Calculated properties

| Crystal | Space group | Theory | Remark | Mixing energy relative to Pt₃NiS₈ and Pd₃NiS₈ in the R3̄m structure [meV per atom] |
|---|---|---|---|---|
| Pd2PtNiS8 | C2/m | N12 | doubtful: it includes the strain energy of another functional's geometry | -0.465 |